CaSnF6 [Fm-3m] was studied in HSE06, where its computed smallest direct gap equals 8.005 eV.